Simulation summary

Ca2ScOsO6 in P2_1/c by DFT (r2SCAN) => Ca RMS displacement per axis at 298 K 0.082 Å, Sc RMS displacement per axis at 298 K 0.061 Å, Os RMS displacement per axis at 298 K 0.049 Å, O RMS displacement per axis at 298 K 0.079 Å
KCaBe2(BO3)2F in P-31c by DFT (r2SCAN) => K RMS displacement per axis at 298 K 0.102 Å, Ca RMS displacement per axis at 298 K 0.084 Å, Be RMS displacement per axis at 298 K 0.080 Å, B RMS displacement per axis at 298 K 0.073 Å, O RMS displacement per axis at 298 K 0.088 Å, F RMS displacement per axis at 298 K 0.106 Å
HfCoAs in Pnma by DFT (r2SCAN) => Hf RMS displacement per axis at 298 K 0.060 Å, Co RMS displacement per axis at 298 K 0.069 Å, As RMS displacement per axis at 298 K 0.061 Å
HfPdAs in P-62m by DFT (r2SCAN) => Hf RMS displacement per axis at 298 K 0.084 Å, Pd RMS displacement per axis at 298 K 0.092 Å, As RMS displacement per axis at 298 K 0.079 Å
In4GeS4 in Pa-3 by DFT (r2SCAN) => In RMS displacement per axis at 298 K 0.113 Å, Ge RMS displacement per axis at 298 K 0.103 Å, S RMS displacement per axis at 298 K 0.110 Å
chalcopyrite ZnSiAs2 in I-42d by DFT (r2SCAN) => Zn RMS displacement per axis at 298 K 0.102 Å, Si RMS displacement per axis at 298 K 0.082 Å, As RMS displacement per axis at 298 K 0.083 Å
BaNi(SeO3)2 in C2/c by r2SCAN+U => Ba RMS displacement per axis at 298 K 0.111 Å, Ni RMS displacement per axis at 298 K 0.130 Å, Se RMS displacement per axis at 298 K 0.100 Å, O RMS displacement per axis at 298 K 0.131 Å